Crystal	Symmetry	Theory	Result
defect chalcopyrite zinc thiogallate	I-4	r2SCAN	volume of the unit cell (14 atoms) 293.4 Å³
Cd4SSeTe2	P3m1	Stillinger-Weber (force field)	conventional cell volume (8 atoms) 239.4 Å³
Sn4SiGe3	Pmm2	SOGGA	unit cell volume 221.5 Å³; number of formula units Z 1; volume per atom 27.68 Å³
Ca7Ge4Cl28	P-1	r2SCAN+rVV10	cell volume (Z = 2) 2305 Å³; volume per atom 29.55 Å³
Sn15Mo4Ti9Hf12	P63/mcm	LDA	unit cell volume 1518 Å³; number of formula units Z 2; volume per atom 18.97 Å³
PtRh	P4/mmm	MS-PBEl	volume of the unit cell (Z = 1) 28.52 Å³
ZnPb2S2Se	P3m1	PBEsol	volume of the unit cell (6 atoms) 138.2 Å³
SnCuNi	I4/mmm	PET-OMAD-S (machine-learned potential)	unit cell volume 172.7 Å³; number of atoms in the cell 12